| Crystal | Symmetry | Theory | Result |
|---|---|---|---|
| tetragonal VMnRuGa | P4mm | DFT-r2SCAN | mean Bader basin volume (V) 10.5 Å³; mean Bader basin volume (Mn) 12.9 Å³; mean Bader basin volume (Ru) 17.8 Å³; mean Bader basin volume (Ga) 13.2 Å³ |
| Mn2Rh9Ir | P4/mmm | DFT-r2SCAN | mean Bader basin volume (Mn) 9.9 Å³; mean Bader basin volume (Rh) 14.5 Å³; mean Bader basin volume (Ir) 15.1 Å³ |